Calculated properties

Within DFT (PBEsol), cubic Tl<sub>2</sub>SiF<sub>6</sub> is found to have a cell volume V of 592.5 Å³ and a number of atoms in the cell of 36.
IrRhGe<sub>4</sub> (P4/mmm, #123) was studied in PET-OMat-S (machine-learned potential), where its unit cell volume (6 atoms) equals 106.6 Å³ and its volume per atom equals 17.76 Å³.
Within PBE+U, BaMn<sub>2</sub>F<sub>8</sub> (I422, #97) is found to have a unit-cell volume of 378.2 Å³ and a number of formula units Z of 2.
Within PET-OMat-S (machine-learned potential), rock salt ScS (Fm-3m, #225) is found to have a volume of the conventional unit cell (Z = 4) of 142.4 Å³.
Ta<sub>3</sub>In (P6<sub>3</sub>/mmc, #194) was studied in mBEEF, where its conventional cell volume (Z = 2) equals 146.3 Å³ and its volume per atom equals 18.29 Å³.
Within DFT (r2SCAN), Mn2Fe(CN)6 (P-31m) is found to have a volume of the conventional unit cell (Z = 1) of 199.3 Å³.
Within PET-MAD-S 1.6 (machine-learned potential), RuIn<sub>3</sub> (Pnma, #62) is found to have a unit cell volume (Z = 4) of 329.7 Å³.
Within DFT (r2SCAN), Ti<sub>5</sub>Re<sub>4</sub>Ga (P4/mmm, #123) is found to have a conventional cell volume (10 atoms) of 151.1 Å³.